Formula & Symmetry & Theory & Result \\
\hline
Ba2PdCuBi2 & P-6m2 & r2SCAN+rVV10 & energy above hull (E$_{hull}$) 44 meV atom⁻¹; cohesive energy 3.79 eV/atom; density of states at the Fermi level 0.25 per eV per atom; unrenormalized Sommerfeld coefficient γ$_{0}$ 3.60 mJ/(mol K²); theoretical density 7.74 g/cm³; formation energy per atom including spin-orbit coupling -0.751 eV/atom \\
orthorhombic La$_{3}$YCu$_{2}$ & Pmc2$_{1}$, No. 26 & DFT (r2SCAN) & energy above hull (E$_{hull}$) 23 meV atom⁻¹; cohesive energy 4.07 eV/atom; density of states at the Fermi level 0.85 per eV per atom; unrenormalized Sommerfeld coefficient γ$_{0}$ 12.06 mJ/(mol K²); theoretical density 6.39 g/cm³ \\
hexagonal Y$_{6}$MnTe$_{2}$ & P$\bar{6}$2m, No. 189 & r2SCAN+rVV10 & energy above hull (E$_{hull}$) 5 meV atom⁻¹; cohesive energy 4.56 eV/atom; density of states at the Fermi level 0.54 per eV per atom; unrenormalized Sommerfeld coefficient γ$_{0}$ 11.43 mJ/(mol K²); theoretical density 5.66 g/cm³; formation energy per atom including spin-orbit coupling -0.723 eV/atom \\
orthorhombic Ir$_{2}$CuZn$_{8}$ & Immm, No. 71 & DFT (r2SCAN) & energy above hull (E$_{hull}$) 82 meV atom⁻¹; cohesive energy 2.88 eV/atom; density of states at the Fermi level 0.33 per eV per atom; unrenormalized Sommerfeld coefficient γ$_{0}$ 8.6 mJ/(mol K²); theoretical density 10.38 g/cm³; formation energy per atom including spin-orbit coupling -0.148 eV/atom \\
orthorhombic RhIrIn$_{2}$ & Pmmm, No. 47 & DFT (r2SCAN) & energy above hull (E$_{hull}$) 47 meV atom⁻¹; cohesive energy 4.67 eV/atom; density of states at the Fermi level 0.29 per eV per atom; unrenormalized Sommerfeld coefficient γ$_{0}$ 2.76 mJ/(mol K²); theoretical density 13.12 g/cm³; formation energy per atom including spin-orbit coupling -0.321 eV/atom \\
La3ZnN & R-3c & r2SCAN+rVV10 & energy above hull (E$_{hull}$) 0.0 meV atom⁻¹; cohesive energy 4.65 eV/atom; density of states at the Fermi level 0.27 per eV per atom; unrenormalized Sommerfeld coefficient γ$_{0}$ 3.20 mJ/(mol K²); theoretical density 6.46 g/cm³ \\
tetragonal Ti$_{2}$MnFeRh$_{2}$Al$_{2}$ & P$\bar{4}$m2, No. 115 & DFT (r2SCAN) & energy above hull (E$_{hull}$) 28 meV atom⁻¹; cohesive energy 5.10 eV/atom; density of states at the Fermi level 0.05 per eV per atom; unrenormalized Sommerfeld coefficient γ$_{0}$ 0.96 mJ/(mol K²); theoretical density 7.27 g/cm³ \\
tetragonal Ag$_{4}$GaTe$_{5}$ & I4/m, No. 87 & r2SCAN+rVV10 & energy above hull (E$_{hull}$) 74 meV atom⁻¹; cohesive energy 2.91 eV/atom; density of states at the Fermi level 0.48 per eV per atom; unrenormalized Sommerfeld coefficient γ$_{0}$ 11.4 mJ/(mol K²); theoretical density 7.78 g/cm³; formation energy per atom including spin-orbit coupling -0.083 eV/atom \\
rhombohedral Mg$_{3}$Zr$_{2}$ & R$\bar{3}$m, No. 166 & DFT (r2SCAN) & energy above hull (E$_{hull}$) 55 meV atom⁻¹; cohesive energy 3.27 eV/atom; density of states at the Fermi level 0.55 per eV per atom; unrenormalized Sommerfeld coefficient γ$_{0}$ 6.55 mJ/(mol K²); theoretical density 3.64 g/cm³ \\
tetragonal ordered Hf$_{0.8}$Ti$_{0.2}$N & I4/m, No. 87 & DFT (r2SCAN) & energy above hull (E$_{hull}$) 37 meV atom⁻¹; cohesive energy 7.29 eV/atom; density of states at the Fermi level 0.30 per eV per atom; unrenormalized Sommerfeld coefficient γ$_{0}$ 1.44 mJ/(mol K²); theoretical density 12.27 g/cm³; formation energy per atom including spin-orbit coupling -1.882 eV/atom \\
CaNi2Ga2 & I4/mmm & DFT (r2SCAN) & energy above hull (E$_{hull}$) 52 meV atom⁻¹; cohesive energy 3.86 eV/atom; density of states at the Fermi level 0.48 per eV per atom; unrenormalized Sommerfeld coefficient γ$_{0}$ 5.60 mJ/(mol K²); theoretical density 5.96 g/cm³ \\
orthorhombic Nb$_{3}$SiB & Cmcm, No. 63 & DFT (r2SCAN) & energy above hull (E$_{hull}$) 105 meV atom⁻¹; cohesive energy 6.68 eV/atom; density of states at the Fermi level 0.31 per eV per atom; unrenormalized Sommerfeld coefficient γ$_{0}$ 3.60 mJ/(mol K²); theoretical density 7.08 g/cm³ \\
tetragonal La$_{3}$Ta$_{2}$As$_{2}$N$_{4}$ & I4/mmm, No. 139 & DFT (r2SCAN) & energy above hull (E$_{hull}$) 95 meV atom⁻¹; cohesive energy 6.29 eV/atom; density of states at the Fermi level 0.13 per eV per atom; unrenormalized Sommerfeld coefficient γ$_{0}$ 3.4 mJ/(mol K²); theoretical density 8.34 g/cm³; formation energy per atom including spin-orbit coupling -1.512 eV/atom \\
orthorhombic La$_{4}$RhGe$_{3}$ & Pmm2, No. 25 & DFT (r2SCAN) & energy above hull (E$_{hull}$) 101 meV atom⁻¹; cohesive energy 4.97 eV/atom; density of states at the Fermi level 0.68 per eV per atom; unrenormalized Sommerfeld coefficient γ$_{0}$ 12.80 mJ/(mol K²); theoretical density 6.95 g/cm³ \\
tetragonal ZrPd$_{5}$Sn & P4/mmm, No. 123 & DFT (r2SCAN) & energy above hull (E$_{hull}$) 30 meV atom⁻¹; cohesive energy 4.89 eV/atom; density of states at the Fermi level 0.26 per eV per atom; unrenormalized Sommerfeld coefficient γ$_{0}$ 4.20 mJ/(mol K²); theoretical density 10.15 g/cm³; formation energy per atom including spin-orbit coupling -0.676 eV/atom \\
rhombohedral Sc$_{4}$NiCu$_{2}$Al & R$\bar{3}$m, No. 166 & DFT (r2SCAN) & energy above hull (E$_{hull}$) 22 meV atom⁻¹; cohesive energy 4.39 eV/atom; density of states at the Fermi level 0.72 per eV per atom; unrenormalized Sommerfeld coefficient γ$_{0}$ 13.52 mJ/(mol K²); theoretical density 4.73 g/cm³ \\